crystal  symmetry  method  result
ScTaO₄  P1, no. 1  HSE06  unit-cell volume (24 atoms) 281.5 Å³
K₂CuP  Cmcm, no. 63  WC  cell volume 406.0 Å³; number of atoms in the cell 16
ilmenite CdSnO3  R-3  r2SCAN+D3(BJ)-ATM  volume of the unit cell (hexagonal axes) 387.4 Å³; number of atoms in the cell 30
AuI  I41/amd  r2SCAN+rVV10  unit cell volume (16 atoms) 545.9 Å³
BiIn₃O₆  Ia3̄, no. 206  r²SCAN  volume of the unit cell 1125 Å³; number of atoms in the cell 80
SnGeTe2  P4/mmm  PBE  cell volume V (4 atoms) 122.6 Å³
ZrZn  Pm-3m  LDA  conventional cell volume 34.64 Å³; number of atoms in the cell 2; volume per atom 17.32 Å³
V₆CoRh  Pm3̄, no. 200  r²SCAN  conventional cell volume (8 atoms) 102.9 Å³
GaAl2N3  Cm  HSE06  unit cell volume 257.0 Å³; number of atoms in the cell 24
TiTaMoRu₃  P3m1, no. 156  r2SCAN+SOC  unit cell volume 89.98 Å³; number of atoms in the cell 6
LuAuGe  P6₃mc, no. 186  RPBE  cell volume V 126.7 Å³; number of atoms in the cell 6
CaRhFeGe₂  I4̄m2, no. 119  PET-OMat-S (machine-learned potential)  unit cell volume 174.9 Å³; number of atoms in the cell 10